When Pd₂ZnAl₆ (space group #12) is calculated with r²SCAN, the elastic constant (C44) is 54.7 GPa, the elastic constant (C55) is 60.5 GPa, the elastic constant (C66) is 50.4 GPa, the elastic constant (C15) is 2.6 GPa, the elastic constant (C25) is -4.0 GPa and the elastic constant (C35) is 4.9 GPa.
We ran r²SCAN on KNd₂CuS₄ (space group #63) and found that its elastic constant (C11) is 111 GPa, its elastic constant (C12) is 31.6 GPa, its elastic constant (C13) is 23.9 GPa, its elastic constant (C22) is 75.8 GPa, its elastic constant (C23) is 38.6 GPa and its elastic constant (C33) is 96.8 GPa.
We ran r²SCAN on In2S3 (space group R-3) and found that its elastic constant (C11) is 116 GPa, its elastic constant (C12) is 49.3 GPa, its elastic constant (C13) is 33.2 GPa, its elastic constant (C33) is 92.3 GPa, its elastic constant (C44) is 18.2 GPa and its elastic constant (C14) is -1.5 GPa.
When Ti₂PdAu₂ (space group #63) is calculated with r²SCAN, the elastic constant (C44) is 21.6 GPa, the elastic constant (C55) is 49.8 GPa and the elastic constant (C66) is 54.3 GPa.
We ran r²SCAN on AgTaO₂F₂ (space group #11) and found that its elastic constant (C11) is 59.9 GPa, its elastic constant (C12) is 44.7 GPa, its elastic constant (C13) is 62.6 GPa, its elastic constant (C22) is 207 GPa, its elastic constant (C23) is 61.0 GPa and its elastic constant (C33) is 147 GPa.
When CuMg2InSe4 (space group Cm) is calculated with r²SCAN+rVV10, the elastic constant (C11) is 81.2 GPa, the elastic constant (C12) is 39.3 GPa, the elastic constant (C13) is 43.3 GPa, the elastic constant (C22) is 84.6 GPa, the elastic constant (C23) is 44.2 GPa and the elastic constant (C33) is 77.6 GPa.
When SrBiFeTiO₆ (space group #146) is calculated with r²SCAN+U, the elastic constant (C15) is -4.2 GPa.
We ran r²SCAN on Hf2ZrCo2Pd2As4 (space group Pm) and found that its elastic constant (C11) is 204 GPa, its elastic constant (C12) is 99.2 GPa, its elastic constant (C13) is 95.2 GPa, its elastic constant (C22) is 225 GPa, its elastic constant (C23) is 114 GPa and its elastic constant (C33) is 249 GPa.
When Pr₂MgIrO₆ (space group #14) is calculated with r²SCAN, the elastic constant (C44) is 86.0 GPa, the elastic constant (C55) is 56.5 GPa, the elastic constant (C66) is 89.5 GPa, the elastic constant (C15) is -9.5 GPa, the elastic constant (C25) is -7.1 GPa and the elastic constant (C35) is 13.2 GPa.
We ran r²SCAN on Y3Ge7 (space group Cmmm) and found that its elastic constant (C11) is 143 GPa, its elastic constant (C12) is 58.6 GPa, its elastic constant (C13) is 54.2 GPa, its elastic constant (C22) is 96.8 GPa, its elastic constant (C23) is 63.3 GPa and its elastic constant (C33) is 124 GPa.
When La₂PdAgGe₂ (space group #187) is calculated with r²SCAN, the elastic constant (C11) is 149 GPa, the elastic constant (C12) is 84.5 GPa, the elastic constant (C13) is 49.7 GPa, the elastic constant (C33) is 106 GPa and the elastic constant (C44) is 34.0 GPa.
When Ag₂In₂GeO₆ (space group #12) is calculated with r²SCAN, the elastic constant (C46) is 1.4 GPa.
When LaRhCu₂ (space group #59) is calculated with r²SCAN, the elastic constant (C11) is 151 GPa, the elastic constant (C12) is 79.5 GPa, the elastic constant (C13) is 80.0 GPa, the elastic constant (C22) is 111 GPa, the elastic constant (C23) is 81.7 GPa and the elastic constant (C33) is 113 GPa.
When InAlCrF₆ (space group #5) is calculated with r²SCAN+U and HSE06, the elastic constant (C11) is 68.8 GPa, the elastic constant (C12) is 42.2 GPa, the elastic constant (C13) is 21.6 GPa, the elastic constant (C22) is 74.3 GPa, the elastic constant (C23) is 21.0 GPa and the elastic constant (C33) is 36.6 GPa.
When ordered YIn₀.₇₅Ga₀.₂₅ (space group #25) is calculated with r²SCAN, the elastic constant (C44) is 32.1 GPa, the elastic constant (C55) is 35.0 GPa and the elastic constant (C66) is 65.6 GPa.
When Zr2Co (space group I4/mcm) is calculated with r²SCAN, the elastic constant (C11) is 154 GPa, the elastic constant (C12) is 138 GPa, the elastic constant (C13) is 59.6 GPa, the elastic constant (C33) is 164 GPa, the elastic constant (C44) is 33.1 GPa and the elastic constant (C66) is 35.3 GPa.